Simulation summary

* MgZn5Te2Se4 [Cm]: MACE-MPA-0+D3(BJ) (machine-learned potential) volume 25.2 Å³/atom
* tetragonal NbSeF2 [P4/mmm, no. 123]: r2SCAN+rVV10 volume 19.7 Å³/atom
* HfAl4GeSb [P21/c]: r2SCAN meta-GGA volume 20.7 Å³/atom
* monoclinic Au8VO4(AsO4)7 [C2, no. 5]: r2SCAN meta-GGA volume 15.5 Å³/atom
* IrAgCu2 [P4/mmm], at 5 GPa: r2SCAN+SOC volume 13.3 Å³/atom
* tetragonal Tl2VF4 [I4/mmm, no. 139]: r2SCAN+U volume 17.1 Å³/atom
* ScSnTaO6 [P42nm]: r2SCAN meta-GGA volume 11.9 Å³/atom
* orthorhombic In3Sn4Bi [Pmn21, no. 31]: r2SCAN meta-GGA volume 28.6 Å³/atom